PBEsol gives Ag8AuCu3 (C2/m) a conventional cell volume (Z = 2) of 370.6 Å³.
r2SCAN+rVV10 predicts that Sn13Co2 (P-1) has a unit-cell volume (15 atoms) of 380.9 Å³.